La3CoNi (C2/m)
functional: r2SCAN
average La Bader charge: 0.83 e
average Co Bader charge: -1.35 e
average Ni Bader charge: -1.14 e

Mg2 Pd2 Sc1 (C2/m)
functional: PBEsol
wavenumber of the lowest-lying optical phonon at the Brillouin zone centre (negative if imaginary): 84.61 1/cm

ScCoIn (Pnma)
functional: r2SCAN
net magnetization: 0.00 μ_B/atom

Bi1 Sb3 Sn2 Te8 (R3m)
functional: rVV10
incompressibility: 36 GPa

Sr2ScWO6 (P-1)
functional: r²SCAN+U
T$_{N}$: 48 K
mean-field ordering temperature: 100 K
Weiss temperature θ$_{W}$: -97 K
energy span of the magnon dispersion: 53 meV
maximum spin-wave velocity: 34 km s⁻¹
smallest spin wave velocity: 1.7 km s⁻¹

70.5SiO$_{2}$–10.4CaO–13.2Na$_{2}$O–5.9MgO glass (mol%)
functional: r²SCAN+rVV10
remark: a learned potential made the glass
Cahill–Pohl κ$_{min}$ at 300 K: 0.96 W/m·K
high-temperature limit of the Cahill-Pohl minimum thermal conductivity: 1.1 W/m·K
speed of sound (longitudinal): 5.27 km s⁻¹
shear wave speed: 3.02 km s⁻¹

Au2 Ge1 Pd3 (Cmmm)
functional: r2SCAN
EFG V$_{zz}$ (Ge): -2.85 ×10²¹ V/m²
EFG asymmetry parameter η at the Ge site: 0.51
Ge quadrupolar coupling constant C$_{Q}$ (absolute value): 13.5 MHz
highest ν$_{NQR}$(Ge): 2.20 MHz

In1 N2 Y1 (Pmn2$_{1}$)
functional: LDA
m$_{e}$*: 0.27 m0